Formula & Symmetry & Functional & Result \\
\hline
TiCuIn & P63/mmc, hexagonal & r²SCAN & unit-cell volume (6 atoms) 100.1 Å³ \\
RbLi2BiBrCl5 & P1 & PBEsol & conventional cell volume 299.3 Å³; number of formula units Z 1; volume per atom 29.93 Å³ \\
trigonal Te & P3121, trigonal & PET-OMat-S+D3(BJ) (machine-learned potential) & cell volume 98.21 Å³; number of atoms in the cell 3 \\
Ga7P5As2 & I-4m2, tetragonal & GFN1-xTB (tight binding) & conventional cell volume 640.4 Å³; number of formula units Z 2 \\
La4TiO4Se4 & C2/m, monoclinic & r²SCAN & unit cell volume (Z = 2) 574.9 Å³ \\
Rb2AgSbTe4 & I-42m & HSE06 & conventional cell volume (Z = 2) 601.0 Å³ \\
K2ZnO2 & Ibam, orthorhombic & r²SCAN & conventional cell volume (Z = 4) 333.8 Å³ \\
AlO(OH) & Pmn21 & PBE & unit-cell volume (8 atoms) 58.32 Å³ \\
KAg3HgS3 & P-6c2, hexagonal & r2SCAN+rVV10 & conventional cell volume 379.4 Å³; number of atoms in the cell 16 \\
SrGaSiH & P3m1 & PET-MAD-S 1.6 (machine-learned potential) & volume of the conventional unit cell (4 atoms) 74.63 Å³ \\
CaNiSn & P4/nmm, tetragonal & r²SCAN & cell volume 134.4 Å³; number of atoms in the cell 6 \\
NiRu3As8 & P2/m, monoclinic & r²SCAN & volume of the conventional unit cell 200.4 Å³; number of formula units Z 1; volume per atom 16.70 Å³ \\